{"compound": "hexagonal LaAuSn", "space_group": "#194", "method": "r2SCAN meta-GGA", "L* (CIELAB colour)": 73, "a* value": -1, "b* value": 2, "C* value in CIELAB color space": 2}
{"compound": "tetragonal RbGa₂Bi₂", "space_group": "#139", "method": "r2SCAN+rVV10", "C_abs/V of a small sphere in water (400–700 nm) [μm²/μm³]": 13, "C_abs/V of a small sphere in water (700–1350 nm) [μm²/μm³]": 6.6}
{"compound": "trigonal BaCa₃Pd₈", "space_group": "#156", "method": "r2SCAN meta-GGA", "L* (CIELAB colour)": 77, "a* value": -1, "b* value": 1, "C* value in CIELAB color space": 1}
{"compound": "tetragonal ZrRu₅Al₄", "space_group": "#123", "method": "r2SCAN meta-GGA", "electron occupation of the 4d subshell per zirconium atom": 2.9, "centroid of the occupied Zr 4d PDOS (E_F = 0) [eV]": -2.68, "electron occupation of the 4d subshell per ruthenium atom": 7.5, "centroid of the occupied Ru 4d PDOS (E_F = 0) [eV]": -2.11, "electron occupation of the 3p subshell per aluminum atom": 2.0, "centroid of the occupied Al 3p PDOS (E_F = 0) [eV]": -3.57}
{"compound": "Mg3Cu2Zn2P4", "space_group": "P-3m1", "system": "C substituting for P (3-fold site), 1 in 12", "method": "DFT (PBEsol)", "electronic density of states near the Fermi level (within about 0.4 eV) [states/eV per atom]": 0.101}
{"compound": "trigonal NaPbLaCl₆", "space_group": "#163", "method": "r2SCAN+rVV10", "mean net atomic charge of Na from Bader analysis [e]": 0.88, "mean net atomic charge of Pb from Bader analysis [e]": 1.38, "mean net atomic charge of La from Bader analysis [e]": 2.13, "mean net atomic charge of Cl from Bader analysis [e]": -0.73}
{"compound": "monoclinic Sc₄Se₃S₂", "space_group": "#12", "method": "r2SCAN meta-GGA", "mean Bader atomic volume of scandium [Å³]": 10.9, "mean Bader atomic volume of selenium [Å³]": 30.6, "mean Bader atomic volume of sulfur [Å³]": 29.2}
{"compound": "tetragonal CaMg₂NSb", "space_group": "#123", "method": "r2SCAN+D3(BJ)", "computed energy band gap [eV]": 0.5}
{"compound": "orthorhombic GaAl₃N₄", "space_group": "#31", "system": "Alᵢ", "method": "HSE06 hybrid DFT", "(0/-1) CTL above the VBM [eV]": 4.61, "(0/-1) CTL below the CBM [eV]": 0.35}
{"compound": "cubic Fr₂AgGaF₆", "space_group": "#225", "method": "HSE06+BSE", "binding energy E_b of the lowest-energy direct exciton [eV]": 2.079, "RI at 589 nm (incl. excitons)": 1.646}
{"compound": "EuNiF5", "space_group": "C2/c", "method": "r2SCAN+U", "electron occupation of the 2p subshell per fluorine atom": 5.6, "band center ε_2p − E_VBM of occupied F states [eV]": -3.19}
{"compound": "monoclinic Ca₄In₄AsP₃", "space_group": "#6", "method": "SG4", "electronic density of states near the Fermi level (within about 0.4 eV) [states/eV per atom]": 0.256}
{"compound": "orthorhombic CdPtO₃", "space_group": "#63", "method": "HSE06 hybrid DFT", "computed energy band gap [eV]": 2.4}
{"compound": "orthorhombic Sc₆RhZn₅", "space_group": "#65", "method": "r2SCAN meta-GGA", "rhodium electric field gradient (V_zz) [×10²¹ V/m²]": -1.06, "η_Q(Rh)": 0.78}
{"compound": "orthorhombic Y₂FeO₅", "space_group": "#62", "system": "at 300 K", "method": "r2SCAN+U", "intragranular κ_lat along the a axis (grain size 100 nm) [W/(m K)]": 2.7, "lattice contribution to the thermal conductivity along b within one grain of size 100 nm [W/(m K)]": 5.6, "grain-interior phonon thermal conductivity parallel to c at 100 nm grain size [W/(m K)]": 2.3}
{"compound": "rhombohedral YAu₂Zn", "space_group": "#166", "method": "r2SCAN meta-GGA", "hyperbolic bandwidth [eV]": 0.00, "⟨ε_2^inter⟩ (800–2500 nm)": 21}